Calculated properties

hybrid DFT (HSE06) gives Sc2AsO2 (I4/mmm) a unit cell volume of 151.9 Å³, a number of atoms in the cell of 10 and a volume per atom of 15.19 Å³.
DFT (r2SCAN) gives Ir2NiSr2 (No. 127) a volume of the unit cell of 209.3 Å³ and a number of atoms in the cell of 10.